Calculated properties

SevenNet-l3i5 (machine-learned potential) gives T2-MgAl2C2 in P-3m1 a unit cell volume (Z = 1) of 57.88 Å³.

rev-vdW-DF2 gives TiMo2S2Se4 in P3m1 a volume of the unit cell of 184.1 Å³ and a number of atoms in the cell of 9.

r²SCAN+rVV10 predicts that K4RaCl6 in Cmcm has a volume of the unit cell (Z = 4) of 1382 Å³.

PET-OMAD-S (machine-learned potential) predicts that Ga₄InN₄Sb in R3m has a conventional cell volume (hexagonal axes, 30 atoms) of 447.9 Å³ and a volume per atom of 14.93 Å³.

r²SCAN predicts that Al₄ZnAg₃Ca₂ in P4̄m2 has a unit cell volume of 203.5 Å³ and a number of formula units Z of 1.

r²SCAN gives HfZr2Cu in Cmcm a unit cell volume of 322.1 Å³, a number of atoms in the cell of 16 and a volume per atom of 20.13 Å³.

BLYP+D3(BJ) gives SrO₄Br₂ in Ccce a volume of the unit cell (28 atoms) of 483.5 Å³.

GGA-PBEsol gives MoHfPbO₆ in F4̄3m a unit cell volume (36 atoms) of 501.6 Å³.

PET-MAD-S 1.6 (machine-learned potential) gives In₂AsSb in R3m a volume of the conventional unit cell (hexagonal axes) of 757.9 Å³, a number of formula units Z of 6 and a volume per atom of 31.58 Å³.

PET-MAD-S 1.6 (machine-learned potential) predicts that Zn₄SSeTe₂ in I4̄2m has a volume of the conventional unit cell of 394.9 Å³, a number of formula units Z of 2 and a volume per atom of 24.68 Å³.

r²SCAN gives VNbO₅ in Cmcm a unit cell volume of 469.3 Å³ and a number of atoms in the cell of 28.

r²SCAN+rVV10 predicts that NiSrTeO₆ in P312 has a unit-cell volume (9 atoms) of 117.3 Å³.

PET-OMat-S (machine-learned potential) predicts that AlMn₈ in I4/mmm has a unit cell volume (Z = 2) of 205.6 Å³.

PET-OMat-S (machine-learned potential) gives V₂OH₄ in C2/m a unit cell volume (14 atoms) of 117.5 Å³.

PET-MAD-S 1.6 (machine-learned potential) gives Sn₃Sb₂ in P3̄m1 a unit cell volume (Z = 1) of 153.7 Å³.

PET-OMat-S (machine-learned potential) gives A15 AuTa₃ a unit cell volume (8 atoms) of 143.4 Å³.

r²SCAN+rVV10 gives Zn₅Sm in F4̄3m a unit-cell volume of 410.6 Å³ and a number of atoms in the cell of 24.

r²SCAN predicts that triclinic CaGe₂O₅ has a conventional cell volume (Z = 2) of 181.8 Å³.

MS-B86bl predicts that SnZrSi₂O₈ in I4̄ has a unit cell volume (Z = 2) of 240.2 Å³.

WC gives InCd₂NaS₄ in I4̄2m a unit cell volume (Z = 2) of 407.6 Å³.

revTPSS gives Ti₆O in Cmmm a unit cell volume of 206.7 Å³, a number of formula units Z of 2 and a volume per atom of 14.77 Å³.

SCAN predicts that PbW₃ in Pm3̄n has a unit-cell volume (Z = 2) of 135.5 Å³.

r²SCAN predicts that Pb₅ZnSe₆ in C2/m has a cell volume V (Z = 2) of 667.1 Å³.

WC predicts that Pt₃ReSc₂Si₄ in P4̄m2 has a unit cell volume of 162.5 Å³, a number of atoms in the cell of 10 and a volume per atom of 16.25 Å³.